Computed values

Cu3Mn2Ta2O12 in Pn-3 was studied in r2SCAN+U, where its total spin moment equals 3.00 μB/formula unit.
Within HSE06, monoclinic Ag<sub>2</sub>Au<sub>4</sub>In<sub>3</sub>Ga<sub>3</sub>O<sub>12</sub> in C2/m is found to have a magnetic moment per formula unit of 0.00 μB.
rhombohedral Ga<sub>3</sub>AlO<sub>6</sub> in R-3 was studied in r2SCANh, where its total magnetic moment equals 0.00 μB/formula unit.
Within LDA+SOC, orthorhombic ScMnFe<sub>2</sub>Co<sub>2</sub> in Imm2 (remark: another spin order may be lower) is found to have a net moment per formula unit of 10.24 μB.
Na2TiCrSe4 in P2/m was studied in HSE06, where its net moment equals 4.0 μB per formula unit.
Within r2SCAN+rVV10, tetragonal AgMgZnAlTe<sub>4</sub> in I-4 is found to have a magnetic moment of 0.00 μB per formula unit.
trigonal CsBe<sub>2</sub>Cl<sub>5</sub> in P31m was studied in r2SCAN+rVV10, where its magnetic moment equals 0.00 μB per formula unit.
Within PBEsol, tetragonal Rb<sub>2</sub>BaIrO<sub>4</sub> in P-4m2 is found to have a magnetic moment of 0.00 μB/formula unit.
monoclinic Sb<sub>6</sub>O<sub>13</sub> in Cm was studied in PBE, where its total magnetic moment equals 0.00 μB per formula unit.
Ta2Nb2C3As2 in P63/mmc was studied in r²SCAN, where its total magnetic moment per formula unit equals 0.00 μB.
Within r²SCAN, Ni6ZnGa8 in R-3 is found to have a magnetic moment of 0.00 μB/formula unit.
Within r²SCAN, Ba2AgO3(OH) in Cm is found to have a total magnetic moment per formula unit of 0.00 μB.